r²SCAN gives Pd$_{5}$Pt$_{6}$Al (space group Cmmm) a spin polarisation at Fermi level of -9 %.

r²SCAN predicts that TiSnSe (space group P4/nmm) has a spin polarisation at Fermi level of 35 %.